Computed values

V2MoAl [Ama2] by AM05 => volume of the conventional unit cell (Z = 4) 222.3 Å³, volume per atom 13.90 Å³
Li2AuSb [No. 194] by r2SCAN+rVV10 => conventional cell volume (8 atoms) 157.4 Å³
Ba3BrCl5 [No. 38] by optB88-vdW => cell volume 545.2 Å³, number of formula units Z 2
Ni5Al6 [Immm] by DFT-r2SCAN => conventional cell volume 275.2 Å³, number of formula units Z 2
FePtSi [No. 194] by DFT-r2SCAN => volume of the conventional unit cell (Z = 2) 80.28 Å³, volume per atom 13.38 Å³
ordered ZnS0.5Te0.5 [No. 160] by SevenNet-0 (machine-learned potential) => unit cell volume (hexagonal axes) 297.3 Å³, number of atoms in the cell 12
GeSb2Te4 [No. 119] by MACE-MPA-0 (machine-learned potential) => unit cell volume (Z = 2) 449.2 Å³
Sc2GaN3 [No. 71] by SG4 => cell volume V 127.8 Å³, number of formula units Z 2
Zn2Cd2Se2STe [No. 25] by PET-MAD-S 1.6 (machine-learned potential) => cell volume 209.2 Å³, number of formula units Z 1, volume per atom 26.15 Å³
TaCr2B4 [No. 71] by DFT-r2SCAN => volume of the conventional unit cell (14 atoms) 122.0 Å³
PbHgTe2 [No. 166] by MACE-MPA-0 (machine-learned potential) => unit-cell volume (hexagonal axes) 384.0 Å³, number of atoms in the cell 12
Zn3S2Se [P3m1] by PET-OMat-S (machine-learned potential) => cell volume 255.9 Å³, number of formula units Z 2, volume per atom 21.33 Å³
antifluorite Rb2O by DFT-HSE06 => unit cell volume (12 atoms) 310.7 Å³, volume per atom 25.89 Å³
VGa2 [No. 181] by rSCAN => unit-cell volume (Z = 3) 133.7 Å³
ZnBAlS4 [No. 82] by DFT-PBEsol => conventional cell volume 256.9 Å³, number of atoms in the cell 14
Y4Hf3SnO14 [No. 166] by MACE-MPA-0 (machine-learned potential) => unit cell volume (hexagonal axes, Z = 3) 871.5 Å³, volume per atom 13.20 Å³
AlBAs2 [R3m] by DFT-r2SCAN => cell volume (hexagonal axes) 437.2 Å³, number of formula units Z 6, volume per atom 18.21 Å³
KLiO [No. 64] by PET-OMat-S (machine-learned potential) => unit cell volume (24 atoms) 367.4 Å³
In4Al2PSb5 [No. 156] by PET-OMat-S (machine-learned potential) => unit cell volume 391.6 Å³, number of formula units Z 1, volume per atom 32.63 Å³
In2Ga2TeS5 [No. 8] by r2SCAN+D3(BJ) => cell volume 481.2 Å³, number of atoms in the cell 20
ZrTl2Ga [Fmmm] by DFT-HSE06 => volume of the conventional unit cell 347.7 Å³, number of formula units Z 4
Mg2PoS [No. 122] by r2SCAN+rVV10 => volume of the unit cell (16 atoms) 457.1 Å³
MgZnS2 [R-3m] by r2SCAN+rVV10 => conventional cell volume (hexagonal axes) 201.0 Å³, number of atoms in the cell 12
GaB3N3P [No. 25] by MACE-MPA-0+D3(BJ) (machine-learned potential) => conventional cell volume (Z = 1) 96.21 Å³, volume per atom 12.03 Å³
perovskite CaCrO3 by r2SCAN+U => volume of the conventional unit cell (20 atoms) 209.4 Å³
GdTaO4 [No. 88] by DFT-r2SCAN => cell volume 306.5 Å³, number of formula units Z 4
CaHgF4 [No. 123] by DFT (LDA) => conventional cell volume 78.85 Å³, number of formula units Z 1, volume per atom 13.14 Å³
wurtzite CdS by DFT-PBE => unit cell volume (Z = 2) 104.0 Å³
LiVSeS2 [No. 8] by DFT-r2SCAN => volume of the conventional unit cell 233.8 Å³, number of atoms in the cell 10, volume per atom 23.38 Å³
GeSiO4 [No. 65] by DFT-PBEsol => volume of the unit cell 103.5 Å³, number of formula units Z 2
Lu3AgN [No. 221] by DFT-r2SCAN => cell volume V (5 atoms) 99.85 Å³
YNiO3 [No. 14] by r2SCAN+U => volume of the conventional unit cell 212.0 Å³, number of formula units Z 4